Computed values

At the DFT-r2SCAN level, WPd12In3 (P4/mmm) shows a R at λ = 450 nm of 60 %, a R at λ = 550 nm of 61 %, a R at λ = 633 nm of 66 % and a R at λ = 650 nm of 67 %.

According to DFT-r2SCAN, BaRhIrGa2 (I-4m2, tetragonal) has a R at λ = 450 nm of 49 %, a R at λ = 550 nm of 50 %, a R at λ = 633 nm of 52 % and a R at λ = 650 nm of 52 %.

At the DFT-r2SCAN level, Sr5Ag3 (I4/mcm, tetragonal) shows a R at λ = 450 nm of 57 %, a R at λ = 550 nm of 68 %, a R at λ = 633 nm of 70 % and a R at λ = 650 nm of 70 %.

At the DFT-r2SCAN level, Y4Mg3Al (R-3m, rhombohedral) shows a R at λ = 450 nm of 55 %, a R at λ = 550 nm of 53 %, a R at λ = 633 nm of 52 % and a R at λ = 650 nm of 52 %.